Simulation summary

formula & functional & remark & result \\
\hline
Ni$_{3}$B(001) (Pnma) on top of Ba$_{3}$P$_{14}$(010) (P2$_{1}$/c) & r2SCAN+rVV10 with HSE06 band edges & this method failed a lab check: a barrier's change between two metals on one substrate & n-SBH 1.20 eV; p-SBH 1.23 eV \\
Bi(0001) on MgO(001) (rock salt structure) & r2SCAN+rVV10 with HSE06 band edges & - & n-SBH 4.11 eV \\